First-principles data

We ran r2SCAN+rVV10 on Ba2GeAsP in P21/m and found that its unscreened plasma energy of free electrons is 2.68 eV, its least unscreened plasma energy over polarisations is 0.87 eV, its lowest plasmon is 10.73 eV, its sunlight absorbed by an opaque piece is 61 %, its daylight through a 10 nm film is 53 % and its width of hyperbolic range is 0.91 eV.
When PbMg(BO3)2 in R-3, No. 148 is calculated with r²SCAN, the energy above hull is 0.0 meV/atom, the cohesive energy is 5.64 eV/atom, the density is 5.71 g/cm³ and the formation energy with spin-orbit coupling is -2.219 eV/atom.
When Dy12Mn5C15 in P-62m, No. 189 is calculated with r²SCAN, the nearest neighbours (C–C) is 1.34 Å, the nearest neighbours (Mn–C) is 1.77 Å and the nearest neighbours (Dy–C) is 2.35 Å.
When Mg3HfPt4 in Pmma, No. 51 is calculated with r²SCAN, the colour CIELAB (L*) is 82, the colour CIELAB (a*) is 0.00, the colour CIELAB (b*) is 4 and the colour CIELAB (C*) is 4.